La$_2$Ru$_3$Ge$_5$ [No. 72] by r2SCAN, intrinsic part, bands filled at 300 K -> SHC for spin along the spin-current direction (r2SCAN) 115 ħ/e S/cm, r2SCAN SHC 106 ħ/e S/cm
C15 ScIr$_2$ by r2SCAN, intrinsic part, bands filled at 300 K -> SHC for spin along the spin-current direction (r2SCAN) 0 ħ/e S/cm, r2SCAN SHC -498 ħ/e S/cm
Cu7Ni2Te12 [P-31m] by r2SCAN, intrinsic part, bands filled at 300 K (remark: two meshes differ by 15) -> SHC for spin along the spin-current direction (r2SCAN) 26 ħ/e S/cm